DFT results

NdNiGa2 (Cmmm) was studied in r2SCAN meta-GGA, where its Im ε_inter at ħω = 3 eV equals 9.0 and its Im ε_inter at ħω = 5 eV equals 9.7.
Within r2SCAN meta-GGA, Cd4Al6O12S (I-43m) is found to have a vibrational free energy F_vib at T = 50 K of 76 meV atom⁻¹, a vibrational free energy F_vib at T = 100 K of 74 meV atom⁻¹, a vibrational free energy F_vib at T = 200 K of 65 meV atom⁻¹, a vibrational free energy F_vib at T = 298 K of 48 meV atom⁻¹, a vibrational free energy F_vib at T = 600 K of -36 meV atom⁻¹ and a vibrational free energy F_vib at T = 1000 K of -202 meV atom⁻¹.
Within r2SCAN+rVV10, amorphous AlSiBaSrOx (Al:Si:Ba:Sr = 71:16:8:5) (remark: a learned potential made the glass) is found to have a density d of 3.28 g cm⁻³.
Within r2SCAN+rVV10, C22H12F8N6NiO2 (#2) is found to have a nickel electric field gradient (Vzz) of -15.5 ×10²¹ V/m², a quadrupole asymmetry parameter for nickel of 0.43, a magnitude of e²qQ/h at the Ni site of 60.6 MHz, a highest-frequency Ni NQR line of 31.2 MHz, an oxygen electric field gradient (Vzz) of -15.2 ×10²¹ V/m² and a quadrupole asymmetry parameter for oxygen of 0.05.
Na2Cu2SnS4 (#12) was studied in r2SCAN meta-GGA, where its enthalpy of formation equals -0.73 eV/atom.
Al3PSb2 (#119) (under biaxial strain of -3% in the (001) plane) was studied in r2SCAN meta-GGA, where its a-axis lattice constant equals 4.077 Å, its c-axis lattice parameter equals 18.32 Å, its ρ_calc equals 3.877 g cm⁻³, its mean NN distance equals 2.517 Å, its min. Al–1NN distance equals 2.420 Å and its longest Al–neighbour distance in the first coordination sphere equals 2.616 Å.
Ti5Nb5Mo2 (#12) was studied in r2SCAN meta-GGA, where its maximum ρλ over the transport axes equals 16.6 ×10⁻¹⁶ Ω m².
Within HSE06 hybrid DFT, Ce2O(PO4)2 (Cmce) is found to have a calculated energy band gap of 3.53 eV.
Sr2Cu4Al5 (#69) was studied in r2SCAN meta-GGA, where its PDOS(EF) of strontium 4d orbitals per eV per atom of Sr equals 0.41, its PDOS(EF) of copper 3d orbitals per eV per atom of Cu equals 0.086 and its PDOS(EF) of aluminum 3p orbitals per eV per atom of Al equals 0.43.
Within r2SCAN meta-GGA, Cu2CdSiTe2S2 (C2) is found to have a highest longitudinal piezoelectric constant e of 0.20 C m⁻², a longitudinal piezoelectric d constant maximised over direction of 2.4 pC/N, a maximum shear piezoelectric response d_shear of 4.8 pC/N, a hydrostatic d coefficient magnitude of 1.3 pC/N, a piezoelectric voltage constant g33 maximized over crystal orientation of 24.0 mV m/N and a square of the maximum thickness-mode electromechanical coupling factor of 0.4 %.
ordered Hf1.5Ti1.5In (#71) was studied in r2SCAN meta-GGA, where its highest spin moment in any atom-centred sphere equals 0.78 μB.
Within r2SCAN meta-GGA, the (1 3 0) surface of CrB-type VB (#63) is found to have a WF of 4.69 eV.
Within r2SCAN shifted to the HSE06 gap, YNpO4(OH)2 (#2) is found to have a static refractive index n(0) of 1.97, an electronic contribution to the dielectric constant of 3.87, a real part of the complex refractive index at 589 nm of 2.03, a long-wavelength birefringence of 0.281, a Δn at 589 nm of 0.306 and an Abbe's number of 22.
Within r2SCAN meta-GGA, V4GaC2S (P-6m2) (remark: metallic, and in good metals electrons carry most of the heat) is found to have a bulk modulus divided by modulus of rigidity of 1.52, a speed of longitudinal sound waves of 7.82 km/s, a vt of 4.63 km/s, a mean sound velocity vm of 5.13 km/s, a Debye temp. of 677 K and a minimum lattice thermal conductivity κ_min of 1.9 W/(m·K).
Within r2SCAN meta-GGA, YFeGa (#129) is found to have a calculated energy band gap of 0.00 eV.
pyrite-type ZnSe2 was studied in r2SCAN meta-GGA, where its clamped-ion permittivity ε∞ computed with the r2SCAN functional equals 10.22.